NiSbSe4 (space group P2/m) | DFT (PBEsol) | volume of the unit cell 124.5 Å³ | number of formula units Z 1 | volume per atom 20.75 Å³
pyrite-type SiO2 | MACE-MPA-0 (machine-learned potential) | unit cell volume 89.97 Å³ | number of atoms in the cell 12 | volume per atom 7.497 Å³
RbLiMgF4 (space group P4/mmm) | DFT (PBEsol) | volume of the conventional unit cell 104.1 Å³ | number of atoms in the cell 7
TaNi2Ge3 (space group P4/mmm) | SevenNet-l3i5 (machine-learned potential) (remark: doubtful: it relaxed to a cell whose proportions differ from the given one's by over 8%) | cell volume V 85.94 Å³ | number of atoms in the cell 6
Mg2NiGe (space group I4/mmm) | DFT (PBE) | unit cell volume (8 atoms) 129.6 Å³
Pb3HgSSe3 (space group Pm) | DFT-LDA | unit cell volume (Z = 1) 254.8 Å³ | volume per atom 31.85 Å³
Ca2AlGaTa2O10 (space group C2) | r2SCAN meta-GGA | cell volume V (32 atoms) 408.8 Å³
SnGe2SiO8 (space group Pm) | DFT (PBEsol) | cell volume V (12 atoms) 116.2 Å³
ScPd (space group Pm-3m) | rev-vdW-DF2 | cell volume 35.50 Å³ | number of atoms in the cell 2
Li2PbGeS3Se (space group Cm) | PET-OMat-S (machine-learned potential) | unit-cell volume 355.4 Å³ | number of atoms in the cell 16
Pd5Ag2Si3 (space group P-1) | r2SCAN meta-GGA | unit cell volume (80 atoms) 1191 Å³
Ca2ThO4 (space group Pbam) | r2SCAN+rVV10 | conventional cell volume 209.2 Å³ | number of atoms in the cell 14
GdInO3 (space group C2/m) | SevenNet-0 (machine-learned potential) | unit-cell volume (Z = 4) 298.4 Å³
ScGaTe3 (space group R3m) | r2SCAN+rVV10 | cell volume (hexagonal axes, Z = 3) 467.6 Å³ | volume per atom 31.17 Å³
YZnB4 (space group Cmmm) | DFT (PBE) | unit cell volume 247.9 Å³ | number of atoms in the cell 24
WPd6In (space group P4/mmm) | r2SCAN-L | volume of the conventional unit cell 125.9 Å³ | number of formula units Z 1
PdNiCuGa (space group I-4m2) | r2SCAN meta-GGA | volume of the unit cell 100.6 Å³ | number of atoms in the cell 8 | volume per atom 12.58 Å³
BaSn3 (space group P63/mmc) | r2SCAN meta-GGA | unit cell volume (8 atoms) 258.4 Å³ | volume per atom 32.30 Å³
In12Ga11Si2P23 (space group P1) | r2SCANh | volume of the unit cell 1091 Å³ | number of formula units Z 1
TiTaAl2 (space group P2/m) | EAM (force field) | volume of the conventional unit cell (4 atoms) 70.05 Å³ | volume per atom 17.51 Å³
MgZr3 (space group Pm-3m) | PET-OMat-S (machine-learned potential) | unit-cell volume 89.60 Å³ | number of formula units Z 1
Ba2OI2 (space group Ibam) | PET-MAD-S 1.6 (machine-learned potential) | unit cell volume (20 atoms) 726.6 Å³ | volume per atom 36.33 Å³
Hf2AuAl (space group I4/mmm) | r2SCAN meta-GGA | cell volume V 149.0 Å³ | number of atoms in the cell 8
Zr2TaN3 (space group Immm) | r2SCAN+D3(BJ) | cell volume 136.8 Å³ | number of formula units Z 2